MgZnTe2 (P-4m2) by r2SCAN+rVV10 → me* in the ab plane 0.16 m_e, electron effective mass along the c axis 0.20 m_e
Ca5SnSe6 (C2/m, monoclinic) by r2SCAN+rVV10 → electron effective mass me* at 2° to [101] 0.41 m_e, electron m* (∥ b) 0.42 m_e, electron effective mass me* at 2° to [10−1] 0.47 m_e
C16H14O4 (P-1, triclinic) by r2SCAN+rVV10 → electron m* (∥ a) 2.8 m_e
Ba2RhTeO6 (R-3m, rhombohedral) by r²SCAN → me* in the ab plane 2.2 m_e, electron effective mass along the c axis 1.8 m_e
C7H5AgN2 (P21/c, monoclinic) by r2SCAN+rVV10 → electron m* (∥ a) 2.6 m_e, electron m* (∥ b) 3.3 m_e, electron effective mass perpendicular to the ab plane 18 m_e
BaRh4S8 (C2/m) by r²SCAN → electron m* at 8° relative to the c axis 0.61 m_e, electron m* (∥ b) 1.0 m_e, me* at 8° from the (100) plane normal 3.8 m_e
C15H11NS (Cmc21) by r2SCAN+rVV10 → electron m* (∥ a) 2.2 m_e, electron m* (∥ b) 2.4 m_e, electron effective mass along the c axis 4.1 m_e
Tl2CoGeO6 (R3, rhombohedral) by r2SCAN+U → me* in the ab plane 0.20 m_e, electron effective mass along the c axis 0.23 m_e
FrNaFe2Cl8 (C2/m, monoclinic) by r2SCAN+U+rVV10 → me* at 15° from the (100) plane normal 49 m_e
K2GeSe2S (P-1, triclinic) by r2SCAN+rVV10 → electron m* at 2° relative to the c axis 0.77 m_e, me* at 19° from b 1.8 m_e, me* at 11° from the (100) plane normal 3.6 m_e
CsKPbCl4 (I4mm, tetragonal) by r2SCAN+rVV10 → me* in the ab plane 0.33 m_e, electron effective mass along the c axis 5.3 m_e
tetragonal antiperovskite Li2(OH)Cl by r2SCAN+rVV10 → me* in the ab plane 0.47 m_e, electron effective mass along the c axis 0.62 m_e
C13H16S5 (P21, monoclinic) by r2SCAN+rVV10 → electron m* (∥ b) 1.4 m_e
CsTlTe2 (I4/mcm, tetragonal) by r2SCAN+rVV10 → me* in the ab plane 0.29 m_e, electron effective mass along the c axis 0.27 m_e
CoF2 (Pnma, orthorhombic) by r2SCAN+U → electron m* (∥ b) 12 m_e, electron effective mass along the c axis 24 m_e
Sr(OH)I·4H2O (P-1) by r2SCAN+rVV10 → electron effective mass at 19° from the a axis 0.36 m_e, effective electron mass at 18° to the b* axis 0.40 m_e, effective electron mass at 5° to the ab-plane normal 0.52 m_e
CsPbAs (R3m, rhombohedral) by r2SCAN+rVV10 → me* in the ab plane 0.30 m_e, electron effective mass along the c axis 1.1 m_e
monoclinic Ba2CoSi2O7 by r2SCAN+U → electron m* at 8° relative to the c axis 11 m_e, me* at 8° from the (100) plane normal 22 m_e, electron m* (∥ b) 38 m_e
LiBaPuO5 (C2/c, monoclinic) by r²SCAN → electron m* at 3° relative to the c axis 2.2 m_e, me* at 3° from the (100) plane normal 8.9 m_e
C10H8N6 (P21, monoclinic) by r2SCAN+rVV10 → electron m* (∥ b) 1.5 m_e, me* at 5° from the (100) plane normal 2.5 m_e, electron m* at 5° relative to the c axis 6.3 m_e
B3S3Br3 (P21/c, monoclinic) by r2SCAN+rVV10 → electron m* (∥ b) 1.8 m_e, effective electron mass at 17° to the ab-plane normal 3.6 m_e, electron effective mass at 17° from the a axis 12 m_e
ZnSn2Se4 (C2, monoclinic) by r2SCAN+rVV10 → electron m* (∥ a) 0.18 m_e, electron m* (∥ b) 0.32 m_e, electron effective mass perpendicular to the ab plane 0.38 m_e
NaCa2LaS4 (P2/m, monoclinic) by r²SCAN → me* along [101] 0.37 m_e, electron m* (∥ b) 0.39 m_e, me* along [10−1] 4.0 m_e
ZnCr2O6 (C2/m) by r2SCAN+U → electron m* (∥ b) 2.8 m_e, electron m* (∥ a) 14 m_e